DFT results

When the (10-10) InRu4Zr3 surface (R-3m) is calculated with r²SCAN, the surface energy σ is 2.4 J m⁻².

When the (10-10) BiPd2 surface (P63/mmc) is calculated with r2SCAN+rVV10 (remark: perhaps lowered by a distortion), the surface energy σ is 0.9 J m⁻².

When the (171) surface of LiLa4AlTiO10 (Cmc21) is calculated with r²SCAN, the surface energy σ is 1.1 J m⁻².

We ran r²SCAN on the (301) surface of Ca2AlCrO5 (Ima2) (remark: may be polar) and found that its surface energy σ is 1.7 J m⁻².

We ran r²SCAN on the (11-21) GaRhZr surface (P-62m) and found that its surface energy σ is 1.7 J m⁻².

We ran r2SCAN+rVV10 on the (0001) Pd2Se3 surface (R-3c) (10.9 Å film) (remark: doubtful: it includes the strain energy of another functional's geometry) and found that its surface energy σ is 0.3 J m⁻².

We ran HSE06 on the (010) I5InTl4 surface (Immm) (10.3 Å film) and found that its surface energy σ is 0.1 J m⁻².

We ran r²SCAN on the (001) face of Ca3MgSi2O8 (tricalcium magnesium disilicate) (P21/c) (outermost layer O (out of CaO2), subsurface CaO (out of CaO2), Si, SiO2, Ca, CaO3, O, Mg, Mg, O, CaO3, Ca, SiO2, Si, CaO2, CaO2 and Si) and found that its surface energy σ is 1.2 J m⁻².

When the (112) AuCu2Se4V surface (P-42c) is calculated with r²SCAN (remark: may be polar), the surface energy σ is 0.5 J m⁻².

When the (107) surface of Fe3Ir4 (I4/mmm) is calculated with r²SCAN, the surface energy σ is 2.2 J m⁻².

When the (001) LaRh surface (Cmcm) (outermost layer LaRh, subsurface LaRh) is calculated with r²SCAN, the surface energy σ is 1.1 J m⁻².

When the (102) Bi5Na4Sn2 surface (P2/m) is calculated with r2SCAN+rVV10 (remark: perhaps lowered by a distortion), the surface energy σ is 0.3 J m⁻².

When the (211) BeGeP2 surface (I-42d) is calculated with r²SCAN, the surface energy σ is 1.2 J m⁻².

We ran r²SCAN on the (10-11) GeNV2 surface (P63/mmc) and found that its surface energy σ is 1.6 J m⁻².

We ran r²SCAN on the (21-31) surface of Nb3Mo13 (R-3m) and found that its surface energy σ is 3.3 J m⁻².

When the (001) BaPd2S4 surface (P21/m) (outermost layer half a plane of Ba2S2, subsurface S) is calculated with r²SCAN, the surface energy σ is 0.7 J m⁻².

When the (130) surface of Ir6BeGa4Al (P21) is calculated with r²SCAN, the surface energy σ is 1.9 J m⁻².

When the (314) IrRh3Sc4 surface (I4/mmm) is calculated with r²SCAN, the surface energy σ is 2.0 J m⁻².

We ran r²SCAN on the (010) Ca2NiSi3 surface (Fmmm) (no spin) and found that its surface energy σ is 1.2 J m⁻².

We ran r²SCAN on the (0001) Ge6LiRh3 surface (P-3m1) and found that its surface energy σ is 0.6 J m⁻².

When the (001) face of NbI3 (niobium triiodide) (Pmmn) is calculated with r2SCAN+rVV10, the surface energy σ is 0.2 J m⁻².

We ran PBEsol on the (21-30) BSi2Ti6 surface (P-62m) and found that its surface energy σ is 2.6 J m⁻².

When the (001) trirutile nickel tantalate surface (9.0 Å film) is calculated with PBEsol, the surface energy σ is 2.3 J m⁻².

When the (331) surface of CsK2P (Fm-3m) is calculated with r²SCAN (remark: perhaps lowered by a distortion), the surface energy σ is 0.2 J m⁻².